DFT results

compound; space group; system; functional; remark; result
Zn₄P₆N₁₂S; I-43m; holes; HSE06 + SOC; -; "thermopower at 300 K for a doping level of 1e+18 cm⁻³ 744 μV/K; thermopower at 300 K for a doping level of 1e+19 cm⁻³ 546 μV/K; thermopower at 300 K for a doping level of 1e+20 cm⁻³ 348 μV/K; thermopower at 300 K for a doping level of 1e+21 cm⁻³ 154 μV/K"
Mg₄CuGa; I422; -; HSE06; doubtful: it includes the strain energy of another functional's geometry; E_form -0.12 eV per atom
Sc₂InS; R-3m; -; MACE-MPA-0 (machine-learned potential); -; average volume per atom 21.1 Å^3/atom
CoPtF6; P-31c; -; r²SCAN+U; without LO-TO splitting; highest phonon wavenumber at q = 0 (without LO–TO splitting) 630 1/cm